Computed values

compound, symmetry, theory, remark, result
orthorhombic Tl2OsCl3Br3, "Fmm2, No. 42", PBEsol, -, unit-cell volume 959.6 Å³; number of formula units Z 4
Cs3NaAg2Bi2, Pm, r2SCAN+rVV10, -, unit-cell volume (8 atoms) 315.5 Å³
trigonal YGaP2, "P3m1, No. 156", PBE, -, unit-cell volume 105.2 Å³; number of formula units Z 1; volume per atom 26.31 Å³
HfZrMoAu, F-43m, optB88-vdW, -, unit-cell volume (Z = 4) 303.7 Å³
monoclinic Ga4AlAs5, "Cm, No. 8", PBEsol, doubtful: it relaxed to a cell whose proportions differ from the given one's by over 8%, unit-cell volume 460.3 Å³; number of formula units Z 2
Pb2RuTaO6, P4/mmm, r2SCAN, -, unit-cell volume (Z = 1) 129.3 Å³
orthorhombic TiW6, "Fmmm, No. 69", GFN1-xTB (tight binding), -, unit-cell volume (28 atoms) 467.0 Å³; volume per atom 16.68 Å³
MgLaPtAu, R3m, PET-MAD-S 1.6 (machine-learned potential), -, "unit-cell volume (hexagonal axes, Z = 3) 267.5 Å³"
InGa2AlSb4, Pmm2, PBEsol, -, unit-cell volume 241.0 Å³; number of formula units Z 1; volume per atom 30.12 Å³
cubic IrAg, "Pm-3m, No. 221", HSE06, -, unit-cell volume (Z = 1) 30.93 Å³
orthorhombic B4Al4P6SbAs, "Imm2, No. 44", PBEsol, -, unit-cell volume (32 atoms) 538.5 Å³
orthorhombic B3AsO6, "P212121, No. 19", r2SCAN, -, unit-cell volume 526.0 Å³; number of atoms in the cell 40; volume per atom 13.15 Å³